Computed values

ordered Rb₀.₈Li₀.₂Cl (space group P4/m, No. 83)
functional: r2SCAN+rVV10
calculated band gap: 5.5 eV

In2Te5 (space group Cmc21), sheet, 1 layer
functional: r2SCAN+D3(BJ)
cleavage energy: 0.3 J/m²

CsCl-type ZrRu
functional: PBEsol
resistivity at 300 K: 6 μΩ cm

Nd₂PdAs₂ (space group P6₃/mmc, No. 194)
functional: r2SCAN
remark: 4f moments left out
net moment: 0.0 μB per atom

Pd2TlIn (space group Fm-3m)
functional: r2SCAN, from the optical spectrum
plasma energy of the free electrons: 6.94 eV

LiPt₂O₃ (space group R3̄m, No. 166)
functional: r2SCAN
density: 8.87 g/cm³
cohesive energy: 4.37 eV/atom

WSiC₂ (space group R3m, No. 160)
functional: PBE
density of states within about 0.2 eV of the Fermi level: 0.387 states/eV per atom
mean Fermi velocity: 3.446 10⁵ m/s

Li₂SiGeO₅ (space group Cc, No. 9)
functional: LDA
energy of formation: -2.6 eV per atom

Ni₄BeB (space group P4/nbm, No. 125)
functional: r2SCAN
net moment: 0.0 μB per atom

BaCrRuH₇ (space group P4₂/mmc, No. 131)
functional: r2SCAN
largest atomic moment: 2.43 μB
magnetisation: 0.31 T
size of the spin polarisation at Fermi level: 100 %
lead of parallel spins over the best other order: 6 meV per magnetic atom

BaIn₂As₂ (space group P6₃/mmc, No. 194)
functional: PBE
volume: 31 Å³ per atom

Sc₆ZnSiO₂ (space group Fm3̄m, No. 225)
functional: r2SCAN
energy of formation: -1.6 eV per atom

LuCrO3 (space group Pnma)
functional: r2SCAN+U
volume: 11 Å³ per atom

NiClBr (space group R3m, No. 160), nanosheet, number of layers: 2
functional: PET-OMat-S+D3(BJ) (machine-learned potential)
cleavage energy: 0.3 J/m²

LaOsSi (space group P4/nmm, No. 129)
functional: r2SCAN
net moment: 0.0 μB per atom

LaTh₂ (space group P4/nmm, No. 129)
functional: PBEsol with the coupling to phonons
Sommerfeld coefficient γ: 14.77 mJ/(mol K²)

sodium cerate (space group C2/m, No. 12)
functional: r2SCAN+rVV10
energy of formation: -2.7 eV per atom

LiCa₂AlSn₂ (space group Pmc2₁, No. 26)
functional: PBE
energy of formation: -0.5 eV per atom

Pb₂YCl₇ (space group Cmc2₁, No. 36)
functional: r2SCAN+rVV10
density: 4.87 g/cm³
energy above competing phases: 32 meV/atom
cohesive energy: 3.90 eV/atom

NaTaMoO₆ (space group R3, No. 146)
functional: r2SCAN
remark: without LO-TO splitting
top optical phonon: 983 cm⁻¹

2H-silver cobalt oxide
functional: PBEsol
bulk modulus: 188 GPa

delafossite AuAlO₂ (space group R3̄m, No. 166)
functional: PBE
static permittivity: 13

O3-NaTiO₂ (space group R3̄m, No. 166)
functional: r2SCAN+U+rVV10
energy of formation: -2.7 eV per atom

fluorite-type PtGa2 (space group Fm-3m), +2% biaxial strain in the (110) plane
functional: PBEsol
density of states within about 0.2 eV of the Fermi level: 0.391 states/eV per atom
mean Fermi velocity: 10.10 10⁵ m/s
Drude plasma energy (mean over directions): 8.176 eV
resistivity times mean free path, ρλ (mean over directions): 8.136 10⁻¹⁶ Ω m²
mean in-plane stress, positive in tension: 1.852 GPa

ordered In₀.₇₅Ga₀.₂₅P (space group P4̄3m, No. 215)
functional: WC
mean electron mass: 0.07 electron masses

YGe₂SbSe₆ (space group R3, No. 146)
functional: rev-vdW-DF2
energy of formation: -0.6 eV per atom

KSc₂InSe₄ (space group C2/m, No. 12)
functional: r2SCAN+rVV10
density: 4.58 g/cm³
energy above competing phases: 13 meV/atom
cohesive energy: 4.47 eV/atom

NaGd3N2F4 (space group P-3m1)
functional: PBE
density: 6.69 g/cm³
energy above competing phases: 122 meV/atom
cohesive energy: 5.42 eV/atom

titanium trialuminide (space group P4/mmm, No. 123)
functional: PBEsol+SOC
density of states within about 0.2 eV of the Fermi level: 0.770 states/eV per atom

HfTi₂S₆ (space group C2/m, No. 12)
functional: r2SCAN
density: 4.03 g/cm³
energy above competing phases: 14 meV/atom
cohesive energy: 5.30 eV/atom

MgCdTe2 (space group I-42d)
functional: LDA
volume: 33 Å³ per atom

GeSiCSn (space group Pmm2, No. 25)
functional: PBE
density of states within about 0.2 eV of the Fermi level: 0.268 states/eV per atom
mean Fermi velocity: 8.364 10⁵ m/s